## triclinic C12H12Eu2O16 (P-1, #2)
r2SCAN+rVV10 results
ΔE_hull: 105 meV/atom
cohesive energy: 5.21 eV atom⁻¹
crystallographic density Dx: 2.77 g cm⁻³